Simulation summary

## In3Se [R-3m]
r²SCAN results
volume of the unit cell (hexagonal axes): 320.6 Å³
number of atoms in the cell: 12

## cryolite-type trisodium yttrium hexafluoride [P2_1/c]
GGA-PBE results
cell volume (20 atoms): 300.7 Å³

## CsAgCl2 [Cmcm]
r2SCAN+rVV10 results
volume of the conventional unit cell: 463.4 Å³
number of atoms in the cell: 16

## LaZn2GaAl [Imm2]
r2SCAN+SOC results
volume of the conventional unit cell: 196.2 Å³
number of formula units Z: 2